Computed values

Task: estimate the r²SCAN+rVV10 result for SrGaPO [R3m].
Answer: computed E_gap 2.16 eV

Q: What does PBEsol0 give for InAl2P3 [Pmn21] (using the InAl2As3 cell parameters)?
A: The computed E_gap is 2.56 eV.

Task: estimate the WC result for ZnGeN2 [I-42d].
Answer: computed E_gap 1.63 eV
When ZnGeN2 (Pna21) is measured, the band gap is 3.3 eV (approximate value).

Task: estimate the rVV10 result for C4I2F6Te [C2/c].
Answer: computed E_gap 1.84 eV

Q: What does HSE give for Mg3Sb2 [P-3m1]?
A: The computed E_gap is 0.56 eV.
In experiments on it, the band gap is 0.82 eV (hexagonal).

Task: estimate the HSE result for CaFe2CmO6 [P-1].
Answer: computed E_gap 0.89 eV

Q: What does OFR2 give for C3Si [Imm2]?
A: The computed E_gap is 0.00 eV.

Q: What does LDA give for SiGe2P3 [P-1]?
A: The computed E_gap is 0.00 eV.

Q: What does r²SCAN+rVV10 give for Se [Cc]?
A: The computed E_gap is 1.54 eV.
In the lab, Se (hexagonal, P3121) shows a band gap of 1.77 eV.

Task: estimate the B3PW91 result for MgHg4SeTe4 [Imm2].
Answer: computed E_gap 0.53 eV

Task: estimate the r²SCAN+D3(BJ) result for HfSnGe2O8 [Imm2].
Answer: computed E_gap 2.42 eV

Task: estimate the HSE result for Sr2Ca6Mn7TiO24 [P1].
Answer: computed E_gap 1.83 eV

Q: What does PBEsol+DMFT give for Hf2NbAl [Cmcm]?
A: The computed E_gap is 0.00 eV.

Task: estimate the r²SCAN result for KRh2O4 [Pm].
Answer: computed E_gap 0.00 eV

Q: What does r²SCAN give for Cu2CdPbSTe3 [Cm]?
A: The computed E_gap is 0.00 eV.

Task: estimate the GW (G₀W₀@r²SCAN) result for MgB9N [R-3m].
Answer: computed E_gap 2.67 eV